Simulation summary

| Formula | Symmetry | Method | Remark | Result |
|---|---|---|---|---|
| MnSbSnSr | Cmcm | DFT (LDA) | another spin order may be lower | magnetic moment 3.70 μB per formula unit |
| Mg<sub>45</sub>Nd<sub>12</sub>Sc | R-3m | DFT-r2SCAN | 4f moments left out; the magnetic order is undecided | net magnetic moment 1.75 μB per formula unit |
| MgBe6C2N2 | I4/mmm | DFT-r2SCAN | - | magnetic moment 0.00 μB/formula unit |
| InOTi<sub>3</sub> | Pm-3m | DFT-r2SCAN | the magnetic order is undecided | total spin moment per formula unit 3.09 μB |
| K2MnCr2Te6 | C2/m | r2SCAN+rVV10 | - | magnetic moment per formula unit 9.00 μB |
| Ba4W3O12 | R-3m | r2SCAN+rVV10 | - | net magnetic moment 0.00 μB per formula unit |
| C<sub>2</sub>PtU<sub>2</sub> | I4/mmm | DFT-r2SCAN | - | magnetic moment 3.24 μB/formula unit |
| C<sub>2</sub>TlZr<sub>3</sub> | P6<sub>3</sub>/mmc | DFT-r2SCAN | - | net magnetic moment 0.00 μB/formula unit |
| GeHfPo | P4/nmm | rev-vdW-DF2 | - | magnetic moment 0.00 μB per formula unit |
| Li2TiGeO5 | Aem2 | DFT-r2SCAN | - | total magnetic moment 0.00 μB/formula unit |
| Be<sub>2</sub>PtRb<sub>2</sub>Se<sub>4</sub> | C2/m | r2SCAN+rVV10 | - | total magnetic moment 0.00 μB/formula unit |
| CuGaI4 | P-42c | r2SCAN+rVV10 | - | total magnetic moment per formula unit 0.00 μB |